First-principles data

r2SCAN+D4 run on CsO₃Br (R3m, #160) finished: unit-cell volume (hexagonal axes, Z = 3) = 296.3 Å³